We ran r²SCAN on tetragonal Ta2FeB2 (space group P4/mbm, #127) and found that its bulk modulus B is 273 GPa.

We ran PW91 on tetragonal WMoSi4 (space group P4/mmm, #123) and found that its density of states within about 0.4 eV of the Fermi energy is 0.134 states/eV per atom.

When tetragonal FeZn3Ni3Ge (space group P4mm, #99) is calculated with PBEsol, the computed E_gap is 0.0 eV.

When Se replacing As (Se(As)) (site 1 of 4) in monoclinic GaAlAs2 (space group Cm, #8) (biaxially strained by -0.8% in (100) (hexagonal {0001}), doped with 25% selenium) is calculated with PBE, the computed largest E_g near the Fermi energy is 0.302 eV and the computed energy gap between occupied and unoccupied states is 0.000 eV.